First-principles data

Au₄AgSn (C2/m) / r2SCAN meta-GGA / cell volume 221.1 Å³ / number of formula units Z 2
Hg₃ZnSe₃Te (Pmm2) / r2SCAN meta-GGA / cell volume 234.6 Å³ / number of formula units Z 1
Sr₉Bi₂Te₆ (Cmcm) / r²SCAN+rVV10 / volume of the conventional unit cell (Z = 4) 2655 Å³
Co₂Pt₄Ni₃ (C2/m) / DFT (PBEsol) / cell volume (Z = 2) 228.9 Å³ / volume per atom 12.71 Å³
bismuth orthoborate (Pna2₁) / r2SCAN meta-GGA / unit cell volume 254.0 Å³ / number of formula units Z 4
SrSe₃ (P4̄2₁m) / PET-OMat-S (machine-learned potential) / unit cell volume (8 atoms) 213.3 Å³ / volume per atom 26.66 Å³
B₃AlN₂As₂ (P3m1) / DFT (PBEsol) / volume of the unit cell 88.62 Å³ / number of atoms in the cell 8 / volume per atom 11.08 Å³
BeZn₂Se₃ (P3m1) / HSE06 hybrid DFT / unit cell volume 126.4 Å³ / number of formula units Z 1 / volume per atom 21.07 Å³